Fm-3m BaF2(111) on Fm-3m Ni(111) was studied in r2SCAN+rVV10 (remark: this method missed its lab check), where its static permittivity of the film along the normal equals 7.39.
Within r2SCAN+rVV10, Pmc21 ScAlN2(110) on Im-3m Fe(110) (remark: this method missed its lab check) is found to have a static permittivity of the film along the normal of 10.3.